Calculated properties

r2SCAN meta-GGA run on Mg3YLa [Imma] finished: La 5d partial density of states at the Fermi level per eV per La atom = 1.21, La 4f partial density of states at the Fermi level per eV per La atom = 0.11, Y 4d partial density of states at the Fermi level per eV per Y atom = 1.13
r2SCAN meta-GGA run on ZnIr2 [P-3m1] finished: Ir 5d partial density of states at the Fermi level per eV per Ir atom = 0.86, Zn 3d partial density of states at the Fermi level per eV per Zn atom = 0.033
r2SCAN meta-GGA run on AlPd3La3 [Cmcm] finished: La 5d partial density of states at the Fermi level per eV per La atom = 1.02, La 4f partial density of states at the Fermi level per eV per La atom = 0.095, Pd 4d partial density of states at the Fermi level per eV per Pd atom = 0.20, Al 3p partial density of states at the Fermi level per eV per Al atom = 0.94
r2SCAN meta-GGA run on Y12Cu6Bi [Im-3] finished: Y 4d partial density of states at the Fermi level per eV per Y atom = 1.04, Cu 3d partial density of states at the Fermi level per eV per Cu atom = 0.12, Bi 6s partial density of states at the Fermi level per eV per Bi atom = 0.016, Bi 6p partial density of states at the Fermi level per eV per Bi atom = 0.13
r2SCAN+rVV10 run on BiSr [P4/mmm] finished: Sr 4d partial density of states at the Fermi level per eV per Sr atom = 0.24, Bi 6s partial density of states at the Fermi level per eV per Bi atom = 0.019, Bi 6p partial density of states at the Fermi level per eV per Bi atom = 0.71
r2SCAN meta-GGA run on La2Ge3 [Immm] finished: La 5d partial density of states at the Fermi level per eV per La atom = 0.38, La 4f partial density of states at the Fermi level per eV per La atom = 0.047, Ge 4s partial density of states at the Fermi level per eV per Ge atom = 0.029, Ge 4p partial density of states at the Fermi level per eV per Ge atom = 0.19
r2SCAN meta-GGA run on PdNi2Co3 [C2/m] finished: Co 3d partial density of states at the Fermi level per eV per Co atom = 0.82, Ni 3d partial density of states at the Fermi level per eV per Ni atom = 0.83, Pd 4d partial density of states at the Fermi level per eV per Pd atom = 0.29
r2SCAN meta-GGA run on AuSc2N [Cmcm] finished: Sc 3d partial density of states at the Fermi level per eV per Sc atom = 0.92, Au 5d partial density of states at the Fermi level per eV per Au atom = 0.088, N 2p partial density of states at the Fermi level per eV per N atom = 0.058
r2SCAN meta-GGA run on FeMn3Ta4 [Pmmm] finished: Ta 5d partial density of states at the Fermi level per eV per Ta atom = 0.37, Mn 3d partial density of states at the Fermi level per eV per Mn atom = 0.29, Fe 3d partial density of states at the Fermi level per eV per Fe atom = 0.97
r2SCAN meta-GGA run on HfNb2Sn [P4/mmm] finished: Hf 5d partial density of states at the Fermi level per eV per Hf atom = 0.69, Nb 4d partial density of states at the Fermi level per eV per Nb atom = 0.79, Sn 5s partial density of states at the Fermi level per eV per Sn atom = 0.004, Sn 5p partial density of states at the Fermi level per eV per Sn atom = 0.14
r2SCAN meta-GGA run on ZnHf2N [Cmcm] finished: Hf 5d partial density of states at the Fermi level per eV per Hf atom = 0.64, Zn 3d partial density of states at the Fermi level per eV per Zn atom = 0.020, N 2p partial density of states at the Fermi level per eV per N atom = 0.060
r2SCAN meta-GGA run on Ag3Yb5 [I4/mcm] finished: Yb 5d partial density of states at the Fermi level per eV per Yb atom = 0.66, Yb 4f partial density of states at the Fermi level per eV per Yb atom = 0.65, Ag 4d partial density of states at the Fermi level per eV per Ag atom = 0.040
r2SCAN meta-GGA run on Y15La4Ca [P4/mmm] finished: Ca 3d partial density of states at the Fermi level per eV per Ca atom = 0.39, La 5d partial density of states at the Fermi level per eV per La atom = 0.88, La 4f partial density of states at the Fermi level per eV per La atom = 0.095, Y 4d partial density of states at the Fermi level per eV per Y atom = 0.80
r2SCAN meta-GGA run on RhZrSi [Pnma] finished: Zr 4d partial density of states at the Fermi level per eV per Zr atom = 0.90, Rh 4d partial density of states at the Fermi level per eV per Rh atom = 0.53, Si 3p partial density of states at the Fermi level per eV per Si atom = 0.26
r2SCAN meta-GGA run on Ca2Ag3Ge [Fmmm] finished: Ca 3d partial density of states at the Fermi level per eV per Ca atom = 0.30, Ag 4d partial density of states at the Fermi level per eV per Ag atom = 0.046, Ge 4s partial density of states at the Fermi level per eV per Ge atom = 0.039, Ge 4p partial density of states at the Fermi level per eV per Ge atom = 0.81
r2SCAN meta-GGA run on GaCu4Mg [F-43m] finished: Cu 3d partial density of states at the Fermi level per eV per Cu atom = 0.15, Ga 4s partial density of states at the Fermi level per eV per Ga atom = 0.057, Ga 4p partial density of states at the Fermi level per eV per Ga atom = 1.07
r2SCAN meta-GGA run on In3PtIr2Y3 [P-62m] finished: Y 4d partial density of states at the Fermi level per eV per Y atom = 0.65, Ir 5d partial density of states at the Fermi level per eV per Ir atom = 0.40, Pt 5d partial density of states at the Fermi level per eV per Pt atom = 0.20, In 5s partial density of states at the Fermi level per eV per In atom = 0.039, In 5p partial density of states at the Fermi level per eV per In atom = 0.52
r2SCAN meta-GGA run on Al2CuTi [P4/mmm] finished: Ti 3d partial density of states at the Fermi level per eV per Ti atom = 1.26, Cu 3d partial density of states at the Fermi level per eV per Cu atom = 0.077, Al 3p partial density of states at the Fermi level per eV per Al atom = 0.21
r2SCAN meta-GGA run on CrV2Si [P42/mmc] finished: V 3d partial density of states at the Fermi level per eV per V atom = 0.67, Cr 3d partial density of states at the Fermi level per eV per Cr atom = 0.52, Si 3p partial density of states at the Fermi level per eV per Si atom = 0.065
r2SCAN meta-GGA run on In5Ag4Ca2 [Immm] finished: Ca 3d partial density of states at the Fermi level per eV per Ca atom = 0.36, Ag 4d partial density of states at the Fermi level per eV per Ag atom = 0.046, In 5s partial density of states at the Fermi level per eV per In atom = 0.055, In 5p partial density of states at the Fermi level per eV per In atom = 0.41
r2SCAN meta-GGA run on V5NbSb2 [P-4m2] finished: Nb 4d partial density of states at the Fermi level per eV per Nb atom = 0.29, V 3d partial density of states at the Fermi level per eV per V atom = 0.55, Sb 5s partial density of states at the Fermi level per eV per Sb atom = 0.002, Sb 5p partial density of states at the Fermi level per eV per Sb atom = 0.016
r2SCAN meta-GGA run on Ba3Zn2Sn2 [C2/m] finished: Ba 5d partial density of states at the Fermi level per eV per Ba atom = 0.55, Zn 3d partial density of states at the Fermi level per eV per Zn atom = 0.004, Sn 5s partial density of states at the Fermi level per eV per Sn atom = 0.031, Sn 5p partial density of states at the Fermi level per eV per Sn atom = 0.41